Computed values

[r²SCAN] LaNi9Zn2 (P4/mbm, tetragonal): Drude plasma energy ħΩ_p = 3.28 eV, Fermi-surface rms average of vF = 2.48 ×10⁵ m/s, product of resistivity and mean free path = 16.1 ×10⁻¹⁶ Ω m², lowest plasma frequency ωp = 2.99 eV, largest intraband plasma frequency = 3.80 eV, figure of merit ρλ along the optimal transport axis = 12.4 ×10⁻¹⁶ Ω m²
[r²SCAN] SrAu3Ga4 (P4/mmm, tetragonal): Drude plasma energy ħΩ_p = 6.06 eV, Fermi-surface rms average of vF = 9.31 ×10⁵ m/s, product of resistivity and mean free path = 12.9 ×10⁻¹⁶ Ω m², lowest plasma frequency ωp = 4.44 eV, largest intraband plasma frequency = 6.72 eV, figure of merit ρλ along the optimal transport axis = 10.4 ×10⁻¹⁶ Ω m²
[r²SCAN] Ba6NiRh (R-3, rhombohedral): Drude plasma energy ħΩ_p = 1.74 eV, Fermi-surface rms average of vF = 3.23 ×10⁵ m/s, product of resistivity and mean free path = 56.8 ×10⁻¹⁶ Ω m², lowest plasma frequency ωp = 1.63 eV, largest intraband plasma frequency = 1.94 eV, figure of merit ρλ along the optimal transport axis = 49.6 ×10⁻¹⁶ Ω m²
[r²SCAN] HfZr3C2Se2 (P3m1, trigonal): Drude plasma energy ħΩ_p = 2.95 eV, Fermi-surface rms average of vF = 5.66 ×10⁵ m/s, product of resistivity and mean free path = 34.6 ×10⁻¹⁶ Ω m², lowest plasma frequency ωp = 2.31 eV, largest intraband plasma frequency = 3.23 eV, figure of merit ρλ along the optimal transport axis = 28.8 ×10⁻¹⁶ Ω m²
[r²SCAN] AuTi5N4 (R-3m): Drude plasma energy ħΩ_p = 3.85 eV, Fermi-surface rms average of vF = 3.10 ×10⁵ m/s, product of resistivity and mean free path = 11.9 ×10⁻¹⁶ Ω m², lowest plasma frequency ωp = 2.73 eV, largest intraband plasma frequency = 4.30 eV, figure of merit ρλ along the optimal transport axis = 9.58 ×10⁻¹⁶ Ω m²
[r²SCAN] MgCuAl (Amm2): Drude plasma energy ħΩ_p = 4.20 eV, Fermi-surface rms average of vF = 6.49 ×10⁵ m/s, product of resistivity and mean free path = 19.4 ×10⁻¹⁶ Ω m², lowest plasma frequency ωp = 4.04 eV, largest intraband plasma frequency = 4.36 eV, figure of merit ρλ along the optimal transport axis = 18.9 ×10⁻¹⁶ Ω m²
[r²SCAN] Pd4GeSi3 (Pm, monoclinic): Drude plasma energy ħΩ_p = 5.26 eV, Fermi-surface rms average of vF = 8.10 ×10⁵ m/s, product of resistivity and mean free path = 14.8 ×10⁻¹⁶ Ω m², lowest plasma frequency ωp = 4.82 eV, largest intraband plasma frequency = 5.84 eV, figure of merit ρλ along the optimal transport axis = 11.8 ×10⁻¹⁶ Ω m²
[r²SCAN] CaYPd6 (P4/mmm, tetragonal): Drude plasma energy ħΩ_p = 4.31 eV, Fermi-surface rms average of vF = 4.09 ×10⁵ m/s, product of resistivity and mean free path = 13.8 ×10⁻¹⁶ Ω m², lowest plasma frequency ωp = 4.30 eV, largest intraband plasma frequency = 4.32 eV, figure of merit ρλ along the optimal transport axis = 13.6 ×10⁻¹⁶ Ω m²
[r²SCAN] ScAgGaSn (Pmmm): Drude plasma energy ħΩ_p = 5.71 eV, Fermi-surface rms average of vF = 8.52 ×10⁵ m/s, product of resistivity and mean free path = 13.5 ×10⁻¹⁶ Ω m², lowest plasma frequency ωp = 5.57 eV, largest intraband plasma frequency = 5.98 eV, figure of merit ρλ along the optimal transport axis = 11.5 ×10⁻¹⁶ Ω m²
[r²SCAN] Ni2FeSe4 (C2/m, monoclinic): Drude plasma energy ħΩ_p = 3.02 eV, Fermi-surface rms average of vF = 3.75 ×10⁵ m/s, product of resistivity and mean free path = 22.5 ×10⁻¹⁶ Ω m², lowest plasma frequency ωp = 2.36 eV, largest intraband plasma frequency = 3.60 eV, figure of merit ρλ along the optimal transport axis = 17.1 ×10⁻¹⁶ Ω m²
[r²SCAN] La3Ni8Zn3 (Immm): Drude plasma energy ħΩ_p = 2.70 eV, Fermi-surface rms average of vF = 2.75 ×10⁵ m/s, product of resistivity and mean free path = 19.7 ×10⁻¹⁶ Ω m², lowest plasma frequency ωp = 2.14 eV, largest intraband plasma frequency = 3.36 eV, figure of merit ρλ along the optimal transport axis = 13.3 ×10⁻¹⁶ Ω m²
[r²SCAN] Pd8BiSe2 (P-1, triclinic): Drude plasma energy ħΩ_p = 3.18 eV, Fermi-surface rms average of vF = 3.82 ×10⁵ m/s, product of resistivity and mean free path = 19.7 ×10⁻¹⁶ Ω m², lowest plasma frequency ωp = 2.82 eV, largest intraband plasma frequency = 3.59 eV, figure of merit ρλ along the optimal transport axis = 15.4 ×10⁻¹⁶ Ω m²
[r²SCAN] Y2Au5Zn5 (Pmmm, orthorhombic): Drude plasma energy ħΩ_p = 4.79 eV, Fermi-surface rms average of vF = 6.02 ×10⁵ m/s, product of resistivity and mean free path = 14.9 ×10⁻¹⁶ Ω m², lowest plasma frequency ωp = 3.98 eV, largest intraband plasma frequency = 5.88 eV, figure of merit ρλ along the optimal transport axis = 11.1 ×10⁻¹⁶ Ω m²
[r²SCAN] PdPt4Au4 (I4/mmm, tetragonal): Drude plasma energy ħΩ_p = 5.96 eV, Fermi-surface rms average of vF = 5.19 ×10⁵ m/s, product of resistivity and mean free path = 8.15 ×10⁻¹⁶ Ω m², lowest plasma frequency ωp = 5.69 eV, largest intraband plasma frequency = 6.47 eV, figure of merit ρλ along the optimal transport axis = 7.02 ×10⁻¹⁶ Ω m²
[r²SCAN] MgTiRhPt (F-43m, cubic): Drude plasma energy ħΩ_p = 4.74 eV, Fermi-surface rms average of vF = 4.22 ×10⁵ m/s, product of resistivity and mean free path = 9.73 ×10⁻¹⁶ Ω m²
[r²SCAN] TiNbMoAl (P4mm, tetragonal): Drude plasma energy ħΩ_p = 2.86 eV, Fermi-surface rms average of vF = 3.75 ×10⁵ m/s, product of resistivity and mean free path = 24.9 ×10⁻¹⁶ Ω m², lowest plasma frequency ωp = 2.58 eV, largest intraband plasma frequency = 3.00 eV, figure of merit ρλ along the optimal transport axis = 24.0 ×10⁻¹⁶ Ω m²
[r²SCAN] Sc3Ni3Zn (Cmcm, orthorhombic): Drude plasma energy ħΩ_p = 3.40 eV, Fermi-surface rms average of vF = 3.55 ×10⁵ m/s, product of resistivity and mean free path = 16.4 ×10⁻¹⁶ Ω m², lowest plasma frequency ωp = 2.20 eV, largest intraband plasma frequency = 4.93 eV, figure of merit ρλ along the optimal transport axis = 8.58 ×10⁻¹⁶ Ω m²
[r²SCAN] Mn2Co2NiRhAl2 (P-4m2, tetragonal): Drude plasma energy ħΩ_p = 3.72 eV, Fermi-surface rms average of vF = 4.66 ×10⁵ m/s, product of resistivity and mean free path = 17.7 ×10⁻¹⁶ Ω m², lowest plasma frequency ωp = 3.64 eV, largest intraband plasma frequency = 3.76 eV, figure of merit ρλ along the optimal transport axis = 17.4 ×10⁻¹⁶ Ω m²
[r²SCAN] Sr8In2Al (Immm, orthorhombic): Drude plasma energy ħΩ_p = 1.44 eV, Fermi-surface rms average of vF = 2.48 ×10⁵ m/s, product of resistivity and mean free path = 65.6 ×10⁻¹⁶ Ω m², lowest plasma frequency ωp = 1.09 eV, largest intraband plasma frequency = 1.86 eV, figure of merit ρλ along the optimal transport axis = 41.7 ×10⁻¹⁶ Ω m²
[r²SCAN+rVV10] Y2ZnBi4 (P-4m2): Drude plasma energy ħΩ_p = 4.88 eV, Fermi-surface rms average of vF = 9.99 ×10⁵ m/s, product of resistivity and mean free path = 22.2 ×10⁻¹⁶ Ω m², lowest plasma frequency ωp = 2.78 eV, largest intraband plasma frequency = 5.64 eV, figure of merit ρλ along the optimal transport axis = 17.3 ×10⁻¹⁶ Ω m²
[r²SCAN] CrPdAs (P-62m, hexagonal): Drude plasma energy ħΩ_p = 2.49 eV, Fermi-surface rms average of vF = 5.38 ×10⁵ m/s, product of resistivity and mean free path = 46.0 ×10⁻¹⁶ Ω m², lowest plasma frequency ωp = 2.14 eV, largest intraband plasma frequency = 3.07 eV, figure of merit ρλ along the optimal transport axis = 35.9 ×10⁻¹⁶ Ω m²
[r²SCAN] Sc2NiGeSi (C2/m, monoclinic): Drude plasma energy ħΩ_p = 2.68 eV, Fermi-surface rms average of vF = 3.24 ×10⁵ m/s, product of resistivity and mean free path = 23.6 ×10⁻¹⁶ Ω m², lowest plasma frequency ωp = 2.28 eV, largest intraband plasma frequency = 3.03 eV, figure of merit ρλ along the optimal transport axis = 19.1 ×10⁻¹⁶ Ω m²
[r²SCAN] Sr2Ag3In4Ge (P-4m2, tetragonal): Drude plasma energy ħΩ_p = 4.70 eV, Fermi-surface rms average of vF = 7.13 ×10⁵ m/s, product of resistivity and mean free path = 16.9 ×10⁻¹⁶ Ω m², lowest plasma frequency ωp = 3.35 eV, largest intraband plasma frequency = 5.25 eV, figure of merit ρλ along the optimal transport axis = 13.7 ×10⁻¹⁶ Ω m²
[r²SCAN] Y3Pt4Ga4 (Immm): Drude plasma energy ħΩ_p = 3.99 eV, Fermi-surface rms average of vF = 4.67 ×10⁵ m/s, product of resistivity and mean free path = 16.0 ×10⁻¹⁶ Ω m², lowest plasma frequency ωp = 3.43 eV, largest intraband plasma frequency = 4.85 eV, figure of merit ρλ along the optimal transport axis = 11.1 ×10⁻¹⁶ Ω m²
[r²SCAN] NiNb4S8 (P63/mmc): Drude plasma energy ħΩ_p = 1.26 eV, Fermi-surface rms average of vF = 1.84 ×10⁵ m/s, product of resistivity and mean free path = 61.2 ×10⁻¹⁶ Ω m², lowest plasma frequency ωp = 0.85 eV, largest intraband plasma frequency = 1.42 eV, figure of merit ρλ along the optimal transport axis = 49.3 ×10⁻¹⁶ Ω m²
[r²SCAN] Ba2Pd6GaBi (C2/m, monoclinic): Drude plasma energy ħΩ_p = 2.55 eV, Fermi-surface rms average of vF = 3.52 ×10⁵ m/s, product of resistivity and mean free path = 29.4 ×10⁻¹⁶ Ω m², lowest plasma frequency ωp = 1.86 eV, largest intraband plasma frequency = 2.89 eV, figure of merit ρλ along the optimal transport axis = 23.6 ×10⁻¹⁶ Ω m²
[r²SCAN] TiPdCd (P4/nmm, tetragonal): Drude plasma energy ħΩ_p = 4.86 eV, Fermi-surface rms average of vF = 5.14 ×10⁵ m/s, product of resistivity and mean free path = 12.1 ×10⁻¹⁶ Ω m², lowest plasma frequency ωp = 2.76 eV, largest intraband plasma frequency = 5.62 eV, figure of merit ρλ along the optimal transport axis = 9.16 ×10⁻¹⁶ Ω m²
[r²SCAN] Sr4AgIn (P21/m): Drude plasma energy ħΩ_p = 1.93 eV, Fermi-surface rms average of vF = 2.75 ×10⁵ m/s, product of resistivity and mean free path = 39.9 ×10⁻¹⁶ Ω m², lowest plasma frequency ωp = 1.70 eV, largest intraband plasma frequency = 2.14 eV, figure of merit ρλ along the optimal transport axis = 32.2 ×10⁻¹⁶ Ω m²
[r²SCAN] Ta2VC2 (R-3m, rhombohedral): Drude plasma energy ħΩ_p = 5.05 eV, Fermi-surface rms average of vF = 6.14 ×10⁵ m/s, product of resistivity and mean free path = 12.3 ×10⁻¹⁶ Ω m², lowest plasma frequency ωp = 4.77 eV, largest intraband plasma frequency = 5.56 eV, figure of merit ρλ along the optimal transport axis = 10.7 ×10⁻¹⁶ Ω m²
[r²SCAN] Zr3Pd4Cu2 (C2/m, monoclinic): Drude plasma energy ħΩ_p = 3.15 eV, Fermi-surface rms average of vF = 3.92 ×10⁵ m/s, product of resistivity and mean free path = 21.2 ×10⁻¹⁶ Ω m², lowest plasma frequency ωp = 2.47 eV, largest intraband plasma frequency = 3.93 eV, figure of merit ρλ along the optimal transport axis = 14.5 ×10⁻¹⁶ Ω m²
[r²SCAN] Ti2Nb4Mo3 (P-3m1): Drude plasma energy ħΩ_p = 4.75 eV, Fermi-surface rms average of vF = 3.41 ×10⁵ m/s, product of resistivity and mean free path = 8.24 ×10⁻¹⁶ Ω m², lowest plasma frequency ωp = 4.71 eV, largest intraband plasma frequency = 4.77 eV, figure of merit ρλ along the optimal transport axis = 8.02 ×10⁻¹⁶ Ω m²
[r²SCAN] TiCuGa (Immm, orthorhombic): Drude plasma energy ħΩ_p = 3.15 eV, Fermi-surface rms average of vF = 3.12 ×10⁵ m/s, product of resistivity and mean free path = 16.7 ×10⁻¹⁶ Ω m², lowest plasma frequency ωp = 2.08 eV, largest intraband plasma frequency = 4.42 eV, figure of merit ρλ along the optimal transport axis = 9.25 ×10⁻¹⁶ Ω m²